formula  symmetry  system  method  result
PtAgIO6  P-31c  -  r2SCAN meta-GGA  conduction-band effective mass parallel to the ab plane 0.71 mₑ; c-axis electron effective mass 0.56 mₑ
BaRh2Si2  P21/c  (001) surface, ending in half a plane of Ba over Rh, Si, Rh, Si, Si, Rh, Si, Rh, 2 Ba and Rh  r2SCAN meta-GGA  surface formation energy 1.2 J m⁻²